r2SCAN+U predicts that Ge1 O4 U1 (space group No. 141) has a rigidity modulus of 60 GPa and an elastic modulus (E) of 162 GPa.
r2SCAN+rVV10 predicts that Bi1 C1 Sb1 Y4 (space group No. 63) has a rigidity modulus of 33.1 GPa, an elastic modulus (E) of 86.0 GPa, a negative ratio of transverse to axial strain of 0.30, a crystal density of 6.41 g/cm³, a hydrostatic bulk modulus of 70.7 GPa and a universal elastic anisotropy index of 1.4.
DFT (r2SCAN) gives Ca4GaSi3 (calcium gallium silicide) (space group No. 25) a rigidity modulus of 41.0 GPa, an elastic modulus (E) of 97.7 GPa, a negative ratio of transverse to axial strain of 0.19, a crystal density of 2.68 g/cm³, a hydrostatic bulk modulus of 52.6 GPa and a universal elastic anisotropy index of 0.09.
r2SCAN+rVV10 predicts that intermetallic CsBa3PbBi (space group No. 26) has a rigidity modulus of 9 GPa and an elastic modulus (E) of 22 GPa.
DFT (r2SCAN) gives intermetallic Sc3Ru2Ir (space group No. 164) a rigidity modulus of 70.5 GPa, an elastic modulus (E) of 185 GPa, a negative ratio of transverse to axial strain of 0.31, a crystal density of 8.97 g/cm³, a hydrostatic bulk modulus of 162 GPa and a universal elastic anisotropy index of 0.24.
DFT (r2SCAN) gives intermetallic La2Au3InGa4 (space group No. 115) a rigidity modulus of 39.7 GPa, an elastic modulus (E) of 104 GPa, a negative ratio of transverse to axial strain of 0.31, a crystal density of 9.84 g/cm³, a hydrostatic bulk modulus of 93.6 GPa and a universal elastic anisotropy index of 0.42.
DFT (r2SCAN) gives Ac1 F1 O31 Rb32 Ti7 (space group No. 1) a rigidity modulus of 11 GPa and an elastic modulus (E) of 31 GPa.
DFT (r2SCAN) predicts that intermetallic Zr2RhCu (space group No. 11) has a rigidity modulus of 40 GPa and an elastic modulus (E) of 109 GPa.
DFT (r2SCAN) predicts that CaPt2O4 (calcium platinum oxide) (space group No. 131) has a rigidity modulus of 45.0 GPa, an elastic modulus (E) of 116 GPa, a negative ratio of transverse to axial strain of 0.29, a crystal density of 8.89 g/cm³, a hydrostatic bulk modulus of 82.9 GPa and a universal elastic anisotropy index of 1.7.
DFT (r2SCAN) predicts that Mg5PdAg2 (space group Pbam) has a rigidity modulus of 20.2 GPa, an elastic modulus (E) of 54.8 GPa, a negative ratio of transverse to axial strain of 0.36, a crystal density of 5.02 g/cm³, a hydrostatic bulk modulus of 64.7 GPa and a universal elastic anisotropy index of 8.2.
DFT (r2SCAN) gives ZrNiIr (space group Imma) a rigidity modulus of 97.1 GPa, an elastic modulus (E) of 254 GPa, a negative ratio of transverse to axial strain of 0.31, a crystal density of 12.4 g/cm³, a hydrostatic bulk modulus of 224 GPa and a universal elastic anisotropy index of 0.20.
DFT (r2SCAN) predicts that ZrPt5Sb (zirconium platinum antimonide) (space group No. 123) has a rigidity modulus of 53.4 GPa, an elastic modulus (E) of 147 GPa, a negative ratio of transverse to axial strain of 0.37, a crystal density of 15.9 g/cm³, a hydrostatic bulk modulus of 192 GPa and a universal elastic anisotropy index of 0.89.
DFT (r2SCAN) predicts that Cs2RhF6 (cesium rhodium fluoride) (space group No. 139) has a rigidity modulus of 7.1 GPa, an elastic modulus (E) of 18.7 GPa, a negative ratio of transverse to axial strain of 0.32, a crystal density of 4.38 g/cm³, a hydrostatic bulk modulus of 17.6 GPa and a universal elastic anisotropy index of 0.00.
r2SCAN+rVV10 predicts that C8H8N2O3 (space group No. 2) has a rigidity modulus of 6.9 GPa, an elastic modulus (E) of 18.2 GPa, a negative ratio of transverse to axial strain of 0.32, a crystal density of 1.57 g/cm³, a hydrostatic bulk modulus of 13.4 GPa and a universal elastic anisotropy index of 6.6.
DFT (r2SCAN) predicts that Y2MgPtO6 (space group P21/c) has a rigidity modulus of 79.2 GPa, an elastic modulus (E) of 207 GPa, a negative ratio of transverse to axial strain of 0.31, a crystal density of 7.13 g/cm³, a hydrostatic bulk modulus of 178 GPa and a universal elastic anisotropy index of 0.29.
r2SCAN+D4 gives As1 Se4 Te1 (space group No. 12) a rigidity modulus of 14 GPa and an elastic modulus (E) of 37 GPa.